Computed values

At the r2SCAN with hybrid band edges level, amorphous Ca0.6La0.4O1.2 on Si (remark: a learned potential made the glass; this method failed its lab check) shows an electron barrier of 1.303 eV and a hole barrier of 2.262 eV.
At the r2SCAN with hybrid band edges level, amorphous Si₀.₈P₀.₂O₂.₁/ML MoSe₂ (remark: a learned potential made the glass; this method failed its lab check) shows an electron barrier of 2.487 eV and a hole barrier of 4.941 eV.
According to r2SCAN with HSE06 band edges, CdTe(110) covered by CoSi₂ (remark: this method failed a lab check: a barrier's change between two contacts on one III–V crystal; this method failed a lab check: a barrier's change between two nitrides or other such compounds on Si or Ge) has an electron barrier of 0.22 eV and a hole barrier of 1.02 eV.
According to r2SCAN with HSE06 band edges, Si(111) covered by C₄₉-TiSi₂, with interfacial Ga (remark: this method failed its lab check) has an electron barrier of 0.53 eV and a hole barrier of 0.59 eV.
According to r2SCAN+rVV10 with HSE06 band edges, P63/mmc C(0001) on I-42m Ag2BaGeS4(110) (remark: this method failed a lab check: a barrier's change between two metals on one substrate) has an electron barrier of 1.30 eV and a hole barrier of 0.330 eV.
At the r2SCAN with HSE06 band edges level, Ga₂AsSb(110) covered by NiAl (remark: this method failed a lab check: a barrier's change between two contacts on one III–V crystal; this method failed a lab check: a barrier's change between two nitrides or other such compounds on Si or Ge) shows an electron barrier of 0.07 eV and a hole barrier of 0.34 eV.
According to r2SCAN+rVV10 with HSE06 band edges, an orthorhombic ZrPtGe(001)/cubic CaO(100) stack, coincidence cell 2 (remark: this method failed a lab check: a barrier's change between two metals on one substrate) has an electron barrier of 1.98 eV and a hole barrier of 3.33 eV.
According to r2SCAN+rVV10 with HSE06 band edges, a bcc K(110)/hexagonal WS₂(0001) stack (remark: this method failed a lab check: a barrier's change between two metals on one substrate) has an electron barrier of 0.430 eV and a hole barrier of 1.07 eV.